{"compound": "H₆PmRh", "space_group": "R3̄m", "method": "DFT-r2SCAN", "formation energy [eV per atom]": -0.48}
{"compound": "Ag₂Ga₃Mg₄", "space_group": "C2/m", "method": "DFT-r2SCAN", "formation energy [eV per atom]": -0.10}
{"compound": "Na₂PbSe₄Si", "space_group": "I4̄2m", "method": "DFT-PBEsol", "formation energy [eV per atom]": -0.71}
{"compound": "H₁₀O₈S", "space_group": "P4̄2₁c", "method": "r2SCAN+rVV10", "formation energy [eV per atom]": -1.15}
{"compound": "BaCdBiF", "space_group": "P4/nmm", "method": "rev-vdW-DF2", "remark": "doubtful: it includes the strain energy of another functional's geometry", "formation energy [eV per atom]": -1.76}
{"compound": "C₁₂H₁₄Cl₂N₂OSZn", "space_group": "P1̄", "method": "r2SCAN+rVV10", "formation energy [eV per atom]": -0.23}
{"compound": "Co₂Cu₃NiSn₆", "space_group": "R3̄", "method": "SOGGA", "formation energy [eV per atom]": -0.15}
{"compound": "C16H22N2O5", "space_group": "P1", "method": "r2SCAN+rVV10", "formation energy [eV per atom]": -0.33}
{"compound": "F₅FeTl₂", "space_group": "P4/mmm", "method": "mBEEF", "remark": "doubtful: it includes the strain energy of another functional's geometry", "formation energy [eV per atom]": -2.26}
{"compound": "AgCaSn₂Zn", "space_group": "I4̄m2", "method": "DFT-r2SCAN", "formation energy [eV per atom]": -0.31}
{"compound": "Cu₂F₅Na₂", "space_group": "C2/m", "method": "DFT-r2SCAN", "formation energy [eV per atom]": -2.17}
{"compound": "K2Hg(NO3)2", "space_group": "C2/m", "method": "DFT-r2SCAN", "formation energy [eV per atom]": -0.90}